DFT results

Within r2SCAN+U, CrVAsO6 in P42nm (at 300 K) is found to have a κ$_{ph}$ of 26 W/(m K), a k$_{L}$ (no isotope scattering) of 26 W/(m K), a lattice thermal conductivity including grain-boundary scattering (100 nm grains) of 13 W/(m K), a phonon thermal diffusivity of 8.6 mm²/s, an isochoric heat capacity per unit volume of 2.99 MJ/(m³ K) and a heat-capacity-weighted mean anharmonic linewidth relative to frequency (%) of 0.93.

Sc2SiS in R-3m (at 600 K) was studied in DFT (r2SCAN) (remark: metallic, and in good metals electrons carry most of the heat; the lattice part leaves out scattering by electrons, so may be too high), where its κ$_{lat}$ (a axis) equals 7.0 W/(m K), its LTC along the b-axis equals 7.0 W/(m K) and its κ$_{lat}$ (c axis) equals 7.2 W/(m K).

Within DFT (r2SCAN), La$_{2}$YAgS$_{5}$ in Cmc2$_{1}$ (T/K = 300) is found to have a κ$_{ph}$ of 0.74 W/(m K), a k$_{L}$ (no isotope scattering) of 0.74 W/(m K), a lattice thermal conductivity including grain-boundary scattering (100 nm grains) of 0.71 W/(m K), a phonon thermal diffusivity of 0.44 mm²/s, an isochoric heat capacity per unit volume of 1.68 MJ/(m³ K) and a heat-capacity-weighted mean anharmonic linewidth relative to frequency (%) of 7.4.

Within r2SCAN+rVV10, zinc-blende InAs in F-43m (at 300 K) is found to have a κ$_{ph}$ of 27 W/(m K), a k$_{L}$ (no isotope scattering) of 27 W/(m K), a lattice thermal conductivity including grain-boundary scattering (100 nm grains) of 8.2 W/(m K), a phonon thermal diffusivity of 19 mm²/s, an isochoric heat capacity per unit volume of 1.40 MJ/(m³ K) and a heat-capacity-weighted mean anharmonic linewidth relative to frequency (%) of 0.97. When it is measured, the thermal conductivity is 0.26 W/(cm K) (300 K).